First-principles data

| formula | symmetry | case | method | remark | result |
|---|---|---|---|---|---|
| (110)-oriented IrCuGa2 surface | P4/mmm | - | DFT-r2SCAN | - | surface energy 0.7 J m-2 |
| Rb2AgHCl6 | P21/c | - | r²SCAN+rVV10 | - | per-atom electron population of the occupied Cl(3p) states 5.5; DOS-weighted average of E − E_VBM over occupied Cl 3p states -1.30 eV |
| V2Te9 | C2/c | - | DFT-r2SCAN | - | Weiss temperature -367 K |
| Fe6CoGe | R-3m | - | r²SCAN with spin-orbit coupling, self-consistent | - | MCA constant K from self-consistent r2SCAN calculations 0.83 MJ/m³; magnetocrystalline anisotropy energy (MAE) per magnetic atom from self-consistent r²SCAN calculations 0.070 meV |
| (10-11)-oriented chromium dinitride surface | P6_3/mmc | spin-restricted | DFT-r2SCAN | - | work function φ 4.4 eV |
| ZrNb3C4 | R-3m | - | phonons alone in r²SCAN, at 300 K | - | 300 K mean free path of conduction electrons 3.4 nm; phonon-limited electrical resistivity at 300 K 35.01 μΩ-cm |
| (11-20)-oriented Pd2AgCuIn surface | R3m | 8.7 Å thick film | DFT-r2SCAN | doubtful: the cells may differ in a second way, such as a distortion that only some of them made, so their differences needn't come from the stated change | ⟨d_NN⟩ 2.584 Å; distance between the top and bottom atomic planes of the slab 9.098 Å |
| SnNb3S6 | P6_3/mcm | - | r²SCAN + spin-orbit coupling | The undoped crystal's own electrons and holes change the coefficient by 10 μV/K or more up to 10²¹ per cm³ at 300 K, up to 10²¹ at 600 K and up to 10²¹ at 900 K, and the second set's often at heavier doping and lower temperature too. Those values hang on the overlap, and on giving electrons and holes the same relaxation time. r2SCAN can close a real gap. HSE06 gives these bands no gap | intrinsic S_aa(300 K) 13 μV K⁻¹; intrinsic S_aa(600 K) 26 μV K⁻¹; intrinsic S_aa(900 K) 36 μV K⁻¹; S_c (undoped, 300 K) 63 μV K⁻¹; S_c (undoped, 600 K) 120 μV K⁻¹; S_c (undoped, 900 K) 161 μV K⁻¹ |
| LaNi2Sn2 | I4/mmm | - | DFT-r2SCAN | - | reflectivity for light of wavelength 450 nm 35 %; reflectivity for light of wavelength 550 nm 42 %; reflectivity for light of wavelength 633 nm 41 %; reflectivity for light of wavelength 650 nm 41 % |
| (100)-oriented magnesium dioxide surface | Pa-3 | terminated by O over Mg | DFT-r2SCAN | - | outward shift δz of outer O atoms with respect to mid-slab -0.02 Å |
| YIrC | P4_2/mmc | - | DFT-r2SCAN | - | unscreened free-carrier plasma energy ħω_p 4.94 eV; lowest principal unscreened plasma frequency 2.88 eV; lowest plasmon frequency 16.62 eV; quasi-static Q_LSPR (−ε_1/ε_2) at 633 nm 0.08; solar absorptivity of the opaque material 45 %; visible light transmittance of a 10 nm film 33 % |
| Mg2GaNbN4 | Pmn21 | - | DFT-r2SCAN | - | band-gap shift per unit pressure 18.4 meV/GPa; theoretical derivative of the band gap with respect to ln V -2.67 eV; theoretical direct-gap volume deformation potential a_V -2.62 eV; bulk modulus B 145 GPa |
| CrB (111) [Cmcm]/TaSi2 (0001) [P6_422] interface | - | - | r²SCAN+rVV10 | - | interface separation energy 4.51 J m-2; shortest interfacial contact distance 1.99 Å; Φ(CrB) − Φ(TaSi2) 0.814 eV |
| VMoC | P3m1 | substitutional Re on the Mo site, with 25% rhenium | optB86b-vdW | - | DOS within ~0.4 eV of E_F 0.505 states/eV per atom |
| (100)-oriented Ca2Cu3O5 surface | Cmmm | terminated by Ca2Cu3O5 over Ca2Cu3O5, from the bulk band edges | DFT-r2SCAN | - | surface electron affinity χ 4.0 eV |
| valentinite (diantimony trioxide) | - | Cu interstitial defect | r²SCAN with HSE06 band edges | - | no. of unpaired electrons for defect charge +2 1; no. of unpaired electrons for defect charge +1 0.00; no. of unpaired electrons for defect charge -1 0.00 |
| Ag2HgSiTeSe3 | Pmn2_1 | - | MACE-MPA-0 (machine-learned potential) | - | bulk modulus B_0 38 GPa |
| CsTlNpBr6 | P-31c | - | r²SCAN+U | - | electric field gradient V_zz at Br 13.1 ×10²¹ V/m²; asymmetry parameter of the electric field gradient at Br 0.33; Br quadrupolar coupling constant C_Q (absolute value) 97.8 MHz; highest nuclear quadrupole resonance frequency of bromine 49.8 MHz |
| Ca2Ni7ZnAs3 | I-4m2 | - | DFT-r2SCAN | - | average Bader charge of Ca 1.39 e; average Bader charge of Ni -0.12 e; average Bader charge of Zn 0.25 e; average Bader charge of As -0.73 e |
| MgIr2In2 | Immm | - | DFT-r2SCAN | - | theoretical band gap E_g 0.0 eV |
| ordered Hf0.75Ti0.25Te2 | R-3m | freestanding sheet, number of layers: 1 | r²SCAN+D3(BJ) | - | cleavage energy E_cl 0.3 J m-2 |
| LaZnSi | Pmmm | - | DFT-PBEsol | - | electron-phonon resistivity at 300 K 63 μΩ-cm |
| LiTlTe2 | I-42d | - | DFT-HSE06 | - | theoretical band gap E_g 1.4 eV |
| KHgI3·H2O | Pna2_1 | - | DFT-HSE06 | - | theoretical band gap E_g 2.6 eV |